DFT results

crystal  space group  case  observed  functional  remark  result
VPt7  Fm-3m  -  -  PET-OMat-S (machine-learned potential)  -  longitudinal wave velocity of the polycrystalline aggregate 4.117 km/s; polycrystalline shear wave velocity 1.867 km/s; Debye characteristic temperature from elastic data 252.2 K
ZnCuSb2  Amm2  -  -  HISS+SOC  -  density of states within about 0.2 eV of the Fermi energy 0.243 states/eV per atom; mean magnitude of the group velocity on the Fermi surface 12.22 10⁵ m/s
Pt(SeO3)2  Pa-3  -  -  HSE06  -  calculated band gap E_g 2.73 eV
MnSnS2  R-3m  -  -  r²SCAN  -  width of the hyperbolic region 0.00 eV; mean imaginary part of the interband dielectric function from 800 to 2500 nm 19
Mg2GaPN4  Pmn21  at 300 K  -  r²SCAN  -  cubic force at classical thermal amplitudes (% of harmonic) 13; percentage contribution of four-phonon processes to the scattering of heat-carrying phonons 2; percentage of κ_lat carried by phonon coherences 0.00
RhTc2O8  C2/m  -  -  HSE06  -  max. abs. magnetic moment per Rh atom (within atomic spheres) 0.20 μB; max. abs. magnetic moment per Tc atom (within atomic spheres) 0.15 μB
USb2O6  C2/m  -  -  r2SCAN+rVV10  -  exfoliation energy 35.7 meV/Å²; exfoliation energy E_exf (dispersion term omitted) 17.51 meV/Å²
Pb4Te3I2  C2/m  -  -  r2SCAN+rVV10 shifted to the HSE06 gap  -  calculated absorption onset energy minus bandgap 0.11 eV; optical absorption edge at 10 μm⁻¹ (direct transitions only) 2.09 eV; linear absorption coefficient (direct transitions, 589 nm) 11 per μm; photovoltaic efficiency limit of a 0.5 μm film from direct optical transitions 26.2 %
Sr4MnN4  Pnma  -  -  r²SCAN  -  band gap pressure coefficient -6.1 meV/GPa; calculated band-gap deformation potential dE_g/d ln V 0.32 eV; calculated dE_g^dir/d ln V 0.41 eV; volume scaling exponent of the magnetic moment 0.48; modulus of hydrostatic compression 52.9 GPa
glassy Si0.3333O0.6667  -  Si antisite on the O site, ⟨…⟩ over sites  -  HSE06  this method missed its lab check; a learned potential made the glass; HSE06 spreads holes too much in silica  E_t − E_V, vertical transition 0 → +1 2.20 eV; E_C − E_t, vertical transition 0 → +1 5.29 eV; E_t − E_V, vertical transition -1 → 0 4.46 eV; E_C − E_t, vertical transition -1 → 0 3.03 eV; E_t − E_V, vertical transition -2 → -1 5.49 eV; E_C − E_t, vertical transition -2 → -1 2.00 eV
luzonite-type InGa3P4  P-43m  Si on Ga's site, in the growth that favours it most  -  r2SCAN with HSE06 band edges  -  defect formation energy with E_F halfway between the VBM and CBM 0.24 eV
Ti2Zn2N  P-3m1  -  -  r²SCAN  -  electron-phonon resistivity at 300 K 25.2 μΩ·cm
film of cubic Gd2O3 (110) on cubic Si (110)  -  -  the interface of Si with Gd2O3: valence band offset 2.2 eV (in size, film, XPS), conduction band offset 3.1 eV (in size, film, XPS)  r2SCAN+rVV10 with HSE06 band edges  4f levels left out  VBO (film relative to the substrate) -3.58 eV; CBO (film relative to the substrate) 0.69 eV
ordered LiTa0.125Nb0.875O3  R3  absolute temperature 600 K  -  r²SCAN  -  lattice thermal conductivity κ_L in the a direction 2.1 W/m·K; b-direction phonon thermal conductivity k_ph 2.1 W/m·K; c-axis lattice thermal conductivity 2.5 W/m·K
Pt2TiIn  Pmmn  -  -  r²SCAN  -  N(E_F) including spin-orbit coupling 0.65 per eV per atom
Fe3Ti(PO4)6  R3  -  -  r2SCAN+U  -  N_3d(E_F) of Fe in states/(eV·Fe atom) 0.036; N_3d(E_F) of Ti in states/(eV·Ti atom) 0.031; N_3p(E_F) of P in states/(eV·P atom) 0.005; N_2p(E_F) of O in states/(eV·O atom) 0.34
CaTi2O5  Pmmn  at 300 K  -  r²SCAN  -  cubic force at classical thermal amplitudes (% of harmonic) 15; percentage contribution of four-phonon processes to the scattering of heat-carrying phonons 7; percentage of κ_lat carried by phonon coherences 7
amorphous Ta64Si19Te17 oxide  -  -  -  r2SCAN with HSE06's shift  a learned potential made the glass  calculated Tauc optical gap 4.456 eV; index of refraction (n) for 633 nm light 1.962
ZrPd3  Pm-3m  -  -  SCAN  -  density of states within about 0.2 eV of the Fermi energy 0.358 states/eV per atom; mean magnitude of the group velocity on the Fermi surface 2.744 10⁵ m/s
CdBeS2  P-4m2  hole carriers  -  r2SCAN+SOC  -  maximum PF/τ at 300 K 10 ×10¹⁰ W/(m K² s); maximum PF/τ at 600 K 28 ×10¹⁰ W/(m K² s); maximum PF/τ at 900 K 53 ×10¹⁰ W/(m K² s)
Ho3Pt  Pnma  -  -  r²SCAN  -  ⟨V_Bader⟩(Ho) 23.8 Å3; ⟨V_Bader⟩(Pt) 35.9 Å3
SrPdF6  Fm-3m  -  -  HSEsol  -  calculated band gap E_g 4.67 eV
tetragonal CdSiAs2 (101) with a tetragonal MgF2 (110) overlayer  -  -  -  r2SCAN+rVV10  -  work of separation (WoS) 0.38 J/m2; shortest film–substrate distance 2.38 Å; dipole potential step across the interface 0.03 eV
La2Ag3Pd  Pmm2  -  -  r²SCAN  -  average volume per atom 24.2 Å3/atom